Computed values

rhombohedral BiFeO$_{3}$ (space group R3c) by r2SCAN+U → shear modulus G 45 GPa, Young's modulus (Y) 118 GPa
orthorhombic Sc$_{3}$Hf$_{2}$Al$_{3}$ (space group Immm) by r²SCAN → shear modulus G 42.5 GPa, Young's modulus (Y) 110 GPa, Poisson ratio (ν) 0.29, theoretical density 5.88 g/cm³, incompressibility K 89.0 GPa, universal elastic anisotropy (A$_{U}$) 6.2
trigonal Mg$_{2}$In$_{2}$Se$_{4}$S (space group P-3m1) by r2SCAN+rVV10 → shear modulus G 17 GPa, Young's modulus (Y) 45 GPa
Fe8RhS8 (space group Fmmm) by r²SCAN → shear modulus G 36.1 GPa, Young's modulus (Y) 94.1 GPa, Poisson ratio (ν) 0.30, theoretical density 4.77 g/cm³, incompressibility K 79.6 GPa, universal elastic anisotropy (A$_{U}$) 0.33
rhombohedral Ti$_{12}$Co$_{14}$Al$_{33}$ (space group R-3m) by r²SCAN → shear modulus G 93 GPa, Young's modulus (Y) 231 GPa
monoclinic C$_{12}$H$_{22}$Br$_{2}$ (space group C2/c) by r2SCAN+rVV10 → shear modulus G 7.6 GPa, Young's modulus (Y) 18.9 GPa, Poisson ratio (ν) 0.25, theoretical density 1.76 g/cm³, incompressibility K 12.3 GPa, universal elastic anisotropy (A$_{U}$) 0.43
monoclinic LiNd$_{2}$IrO$_{6}$ (space group P2$_{1}$/c) by r²SCAN → shear modulus G 56.3 GPa, Young's modulus (Y) 147 GPa, Poisson ratio (ν) 0.30, theoretical density 8.05 g/cm³, incompressibility K 121 GPa, universal elastic anisotropy (A$_{U}$) 0.71
LaAl3Ge2 (space group P63/mmc) by r²SCAN → shear modulus G 33.1 GPa, Young's modulus (Y) 86.3 GPa, Poisson ratio (ν) 0.30, theoretical density 5.04 g/cm³, incompressibility K 73.6 GPa, universal elastic anisotropy (A$_{U}$) 1.5
orthorhombic GeRuS (space group Pmn2$_{1}$) by r²SCAN → shear modulus G 107 GPa, Young's modulus (Y) 259 GPa, Poisson ratio (ν) 0.22, theoretical density 7.16 g/cm³, incompressibility K 151 GPa, universal elastic anisotropy (A$_{U}$) 0.37
hexagonal Pt$_{2}$As (space group P6$_{3}$/mmc) by r²SCAN → shear modulus G 54.7 GPa, Young's modulus (Y) 150 GPa, Poisson ratio (ν) 0.37, theoretical density 15.1 g/cm³, incompressibility K 186 GPa, universal elastic anisotropy (A$_{U}$) 1.3
rhombohedral Na$_{8}$CeSi$_{6}$O$_{18}$ (space group R-3m) by r²SCAN → shear modulus G 42.4 GPa, Young's modulus (Y) 110 GPa, Poisson ratio (ν) 0.30, theoretical density 3.07 g/cm³, incompressibility K 93.2 GPa, universal elastic anisotropy (A$_{U}$) 0.05
orthorhombic Sc$_{2}$ZrRu$_{3}$Si$_{3}$ (space group Amm2) by r²SCAN → shear modulus G 105 GPa, Young's modulus (Y) 264 GPa, Poisson ratio (ν) 0.25, theoretical density 6.75 g/cm³, incompressibility K 176 GPa, universal elastic anisotropy (A$_{U}$) 0.51